Simulation summary

HSE run on TaVO₅ [P2₁/c, #14], F_O, Wyckoff position 4e at (0.01, 0.52, 0.26) (remark: further charges may be stable) finished: transition level above valence band (+1/0) = 3.09 eV, transition level below conduction band (+1/0) = 0.52 eV
r²SCAN run on Eu₂Rh₅B₄ [Fmmm, #69] finished: log moment slope with log volume = 0.08, hydrostatic bulk modulus = 174 GPa
r²SCAN run on KCu₂(SeO₄)₂(OH)₂ [C2/m, #12] finished: net magnetic moment = 0.00 μB per atom
DD-RSH-CAM run on SrZr(PO₄)₂ [P1̄, #2], Zr_Sr (remark: further charges may be stable) finished: transition level above valence band (+2/+1) = 5.31 eV, transition level below conduction band (+2/+1) = 3.11 eV, transition level above valence band (+1/0) = 7.20 eV